trigonal Pa2AsN2 (space group P-3m1, no. 164) by r²SCAN -> field gradient Vzz (As) 1.54 ×10²¹ V/m², field gradient's asymmetry (As) 0.00, quadrupole coupling size (As) 11.5 MHz, highest NQR line (As) 5.77 MHz, field gradient Vzz (N) -0.54 ×10²¹ V/m², field gradient's asymmetry (N) 0.00